First-principles data

Q: What does r2SCAN+rVV10 give for RbMgCl3 [Pm-3m]?
A: The density is 2.92 g/cm³, the energy above competing phases is -9 meV/atom and the cohesive energy is 3.62 eV/atom.
When RbMgCl3 (6H, P63/mmc) is measured, the density is 2.77 g/cm³ (single crystal).

Task: estimate the r²SCAN result for LiLuSe2 [P3m1].
Answer: density 5.83 g/cm³, energy above competing phases 24 meV/atom and cohesive energy 4.62 eV/atom

Task: estimate the r²SCAN result for HfSeS [P3m1].
Answer: density 6.40 g/cm³, energy above competing phases 2 meV/atom and cohesive energy 5.63 eV/atom

Task: estimate the r2SCAN+rVV10 result for Lu2SbO2 [I4/mmm].
Answer: density 9.21 g/cm³, energy above competing phases -14 meV/atom, cohesive energy 6.48 eV/atom and states at Fermi level 0.12 per eV per atom

Q: What does r²SCAN give for PtGaSi [P4/nmm]?
A: The density is 9.74 g/cm³, the energy above competing phases is -17 meV/atom, the cohesive energy is 4.97 eV/atom and the states at Fermi level is 0.31 per eV per atom.

Task: estimate the r2SCAN+rVV10 result for ThTe5 [P4/nmm].
Answer: density 7.20 g/cm³, cohesive energy 3.80 eV/atom and states at Fermi level 0.516 per eV per atom

Q: What does r2SCAN+rVV10 give for Pd2BiNaF8 [I422]?
A: The density is 6.12 g/cm³, the energy above competing phases is 25 meV/atom and the cohesive energy is 3.73 eV/atom.

Q: What does r2SCAN+rVV10 give for SnSr3S4 [R3m]?
A: The density is 3.92 g/cm³, the energy above competing phases is 6 meV/atom and the cohesive energy is 4.70 eV/atom.